DFT results

formula	symmetry	theory	resistivity times mean free path along worst axis [×10⁻¹⁶ Ω m²]
NiRh₄In₅	P4/mmm	r2SCAN	16.1
Ca5Au2Ga2	Cmce	r2SCAN	29.6